Within the study of doping limits (r²SCAN, against HSE06's band edges), 10H-ZnS is found to have an n-type doping limit below the conduction band minimum of 0.15 eV, a lowest Fermi level attainable by p-type doping, referenced to the VBM of -0.32 eV and a higher of the two doping limits, each measured into the gap from its band edge of 0.15 eV.
Within the study of doping limits (r²SCAN, against HSE06's band edges), Cu2ZnSnSe2S2 (Fmm2) is found to have an n-type doping limit below the conduction band minimum of 0.35 eV and a lowest Fermi level attainable by p-type doping, referenced to the VBM of 0.01 eV.